Task: estimate the r2SCAN result for V₃Co₂Rh₃ (Pmmm).
Answer: distance to the convex hull 100 meV atom⁻¹, cohesive energy Ec 5.21 eV atom⁻¹, electronic DOS g(EF) 0.67 per eV per atom, unenhanced Sommerfeld coefficient γ 12.64 mJ/(mol K²) and ρ_calc 9.46 g/cm³

Q: What does r2SCAN give for Mg₂WPd₉ (P4/mmm)?
A: The distance to the convex hull is 14 meV atom⁻¹, the cohesive energy Ec is 4.37 eV atom⁻¹, the electronic DOS g(EF) is 0.50 per eV per atom, the unenhanced Sommerfeld coefficient γ is 14.3 mJ/(mol K²), the ρ_calc is 10.91 g/cm³ and the ΔEf with SOC is -0.340 eV atom⁻¹.

Q: What does r2SCAN give for WC-type CrC (P-6m2)?
A: The distance to the convex hull is 89 meV atom⁻¹, the cohesive energy Ec is 5.47 eV atom⁻¹, the electronic DOS g(EF) is 0.30 per eV per atom, the unenhanced Sommerfeld coefficient γ is 1.42 mJ/(mol K²) and the ρ_calc is 6.49 g/cm³.

Task: estimate the r2SCAN result for barium monogermanide (BaGe) (I4₁/amd).
Answer: distance to the convex hull 52 meV atom⁻¹, cohesive energy Ec 3.62 eV atom⁻¹, electronic DOS g(EF) 0.22 per eV per atom, unenhanced Sommerfeld coefficient γ 1.02 mJ/(mol K²) and ρ_calc 5.18 g/cm³